Q: What does HSE06+D3(BJ) give for Cl₄PoTe₃ (Cm)?
A: The cell volume is 448.4 Å³ and the number of formula units Z is 2.

Q: What does rMS-RPBEl give for NbNi₂ (P6/mmm)?
A: The cell volume (3 atoms) is 38.46 Å³ and the volume per atom is 12.82 Å³.

Task: estimate the GGA-PBEsol result for CuSc₃Si₂Zn₃ (P6̄2m).
Answer: cell volume (9 atoms) 142.1 Å³ and volume per atom 15.79 Å³

Q: What does MACE-MPA-0 (machine-learned potential) give for silicon dioxide (P1)?
A: The cell volume is 210.5 Å³, the number of atoms in the cell is 12 and the volume per atom is 17.54 Å³.

Q: What does MACE-MPA-0 (machine-learned potential) give for Al₂Ni₃Zn (P4/mmm)?
A: The cell volume is 72.33 Å³, the number of formula units Z is 1 and the volume per atom is 12.05 Å³.

Q: What does HSE06+D3 give for Bi₂PbSe₄ (R3̄m)?
A: The cell volume (hexagonal axes, Z = 3) is 577.1 Å³.

Q: What does r2SCAN+rVV10 give for RbCu2TaTe4 (Ama2)?
A: The cell volume is 987.5 Å³, the number of atoms in the cell is 32 and the volume per atom is 30.86 Å³.

Task: estimate the r²SCAN result for Al₃AuHf₂ (R3̄m).
Answer: cell volume (hexagonal axes, 18 atoms) 309.2 Å³

Q: What does GFN1-xTB (tight binding) give for In5P3As2 (Cm)?
A: The cell volume is 542.5 Å³ and the number of atoms in the cell is 20.

Task: estimate the r2SCAN+U result for beta-copper(II) pyroarsenate.
Answer: cell volume 269.7 Å³, number of formula units Z 2 and volume per atom 12.26 Å³

Q: What does r²SCAN give for N₂SrZr (R3̄m)?
A: The cell volume (hexagonal axes) is 174.8 Å³ and the number of atoms in the cell is 12.

Task: estimate the PET-MAD-S 1.6 (machine-learned potential) result for Hg5S3Se2 (R3m).
Answer: cell volume (hexagonal axes, 30 atoms) 827.0 Å³ and volume per atom 27.57 Å³